Cr2O3 (space group R-3c) | derived from harmonic phonons (r2SCAN+U, with PBEsol+U's Born charges) | harmonic volumetric heat capacity at 298 K (r2SCAN+U) 2.99 MJ/(m³·K)